Simulation summary

GeCN2 [R-3m] was studied in r2SCAN+D4, where its m*_DOS,e equals 0.47 m_e, its minimum CB to CB+1 separation ΔE_min around the CBM equals 3.29 eV, its electron effective mass in the lightest direction equals 0.43 m_e, its maximum directional electron effective mass equals 0.50 m_e, its splitting between the lowest and next conduction bands at the conduction band minimum equals 4.03 eV and its hole density-of-states effective mass equals 2.82 m_e.